formula; symmetry; system; functional; remark; result
CaF6FeIn; P3m1; -; r2SCAN+rVV10; doubtful; electron band mass 8.25 mₑ
Ba6O8U; Fm-3m; -; r2SCAN+U; -; m(U) 1.02 Bohr magnetons
FH3K4; Pm-3m; -; r2SCAN shifted to the HSE06 gap; -; "threshold energy for direct absorption of 10 per micrometer 5.19 eV; linear absorption coefficient (direct transitions, 589 nm) 0.00 per μm; ideal PCE at 0.5 μm absorber thickness (direct transitions only) 0.0 %"
Mg2P3Sr2; C2/m; -; HSE06+SOC; -; "equilibrium electron-hole pair density of the undoped crystal at 600 K 2e+15 per cm³; equilibrium electron-hole pair density of the undoped crystal at 900 K 1.3e+17 per cm³"
GdSi (gadolinium monosilicide); Pnma; (001) face, GdSi-terminated, with GdSi beneath; r2SCAN; -; atom-projected moment m of the Gd atoms closest to the surface 7.13 Bohr magnetons
C4CrSc3; Immm; -; r2SCAN; -; "C44 137 GPa; C55 123 GPa; C66 134 GPa"
CaLi2Se2SnTe2; Fmm2; -; TM; -; average volume per atom 25.4 Å^3/atom
Ba2Pt5Si4; C2/m; -; r2SCAN; -; "unscreened Drude ħω_p 3.21 eV; minimum unscreened plasma energy over polarizations 3.13 eV; lowest plasmon frequency 12.68 eV; solar absorptance αs (opaque) 52 %; daylight transmittance of a 10 nm film 35 %; spectral extent of optical hyperbolicity 0.00 eV"